## ZnAuYb (Pnma, orthorhombic)
r²SCAN results
elastic stiffness C44: 31.2 GPa
elastic stiffness C55: 18.3 GPa
elastic stiffness C66: 16.3 GPa

## Ti4GaC3 (P63/mmc)
r²SCAN results
elastic stiffness C11: 414 GPa
elastic stiffness C12: 91.3 GPa
elastic stiffness C13: 83.7 GPa
elastic stiffness C33: 344 GPa
elastic stiffness C44: 140 GPa

## ZnPd4Sr2Si3 (P-4m2, tetragonal)
r²SCAN results
elastic stiffness C11: 155 GPa
elastic stiffness C12: 60.0 GPa
elastic stiffness C13: 89.0 GPa
elastic stiffness C33: 133 GPa
elastic stiffness C44: 44.4 GPa
elastic stiffness C66: 19.0 GPa

## AuNa2Sb (Cmcm, orthorhombic)
r2SCAN+rVV10 results
elastic stiffness C11: 59.4 GPa
elastic stiffness C12: 11.2 GPa
elastic stiffness C13: 5.5 GPa
elastic stiffness C22: 60.4 GPa
elastic stiffness C23: 33.0 GPa
elastic stiffness C33: 56.1 GPa

## Ga4CuNi3La2 (P-4m2, tetragonal)
r²SCAN results
remark: elastically unstable
elastic stiffness C11: 166 GPa
elastic stiffness C12: 55.5 GPa
elastic stiffness C13: 90.2 GPa
elastic stiffness C33: 131 GPa
elastic stiffness C44: 13.2 GPa
elastic stiffness C66: -0.9 GPa

## C3H3CuN2 (P21/c)
r2SCAN+rVV10 results
elastic stiffness C44: 9.4 GPa
elastic stiffness C55: 3.3 GPa
elastic stiffness C66: 3.9 GPa
elastic stiffness C15: 3.8 GPa
elastic stiffness C25: -2.5 GPa
elastic stiffness C35: -1.1 GPa

## Mn4P7O24 (P-1, triclinic)
r2SCAN+U results
elastic stiffness C45: 1.7 GPa
elastic stiffness C46: -4.0 GPa
elastic stiffness C56: -2.4 GPa

## Sc6As2Te3Se (C2/m)
r²SCAN results
elastic stiffness C11: 168 GPa
elastic stiffness C12: 28.1 GPa
elastic stiffness C13: 35.1 GPa
elastic stiffness C22: 140 GPa
elastic stiffness C23: 62.1 GPa
elastic stiffness C33: 133 GPa

## RuBiO5 (P1, triclinic)
r2SCAN+rVV10 results
elastic stiffness C44: 19.4 GPa
elastic stiffness C55: 10.5 GPa
elastic stiffness C66: 9.8 GPa
elastic stiffness C14: -1.7 GPa
elastic stiffness C15: 4.7 GPa
elastic stiffness C16: 15.2 GPa

## PtRhFeTa (Pmmm, orthorhombic)
r²SCAN results
elastic stiffness C11: 342 GPa
elastic stiffness C12: 175 GPa
elastic stiffness C13: 200 GPa
elastic stiffness C22: 426 GPa
elastic stiffness C23: 175 GPa
elastic stiffness C33: 357 GPa

## α-Bi2Pd (C2/m, monoclinic)
r²SCAN results
elastic stiffness C46: -3.0 GPa

## La4GaPS2 (P2/m)
r2SCAN+rVV10 results
elastic stiffness C11: 118 GPa
elastic stiffness C12: 38.4 GPa
elastic stiffness C13: 51.2 GPa
elastic stiffness C22: 120 GPa
elastic stiffness C23: 55.6 GPa
elastic stiffness C33: 109 GPa

## TiRhMnS4 (Cm, monoclinic)
r²SCAN results
elastic stiffness C44: 45.6 GPa
elastic stiffness C55: 42.2 GPa
elastic stiffness C66: 25.6 GPa
elastic stiffness C15: -5.5 GPa
elastic stiffness C25: -2.1 GPa
elastic stiffness C35: -2.6 GPa

## InMgBi2O6 (R3, rhombohedral)
r²SCAN results
elastic stiffness C15: -2.1 GPa

## NiAlS2 (I212121)
r2SCAN+U and HSE06 results
elastic stiffness C11: 124 GPa
elastic stiffness C12: 69.6 GPa
elastic stiffness C13: 52.4 GPa
elastic stiffness C22: 101 GPa
elastic stiffness C23: 70.2 GPa
elastic stiffness C33: 140 GPa

## RbMnF4·H2O (C2/c)
r2SCAN+U results
elastic stiffness C44: 8.8 GPa
elastic stiffness C55: 17.0 GPa
elastic stiffness C66: 17.3 GPa
elastic stiffness C15: 16.9 GPa
elastic stiffness C25: 1.9 GPa
elastic stiffness C35: 9.3 GPa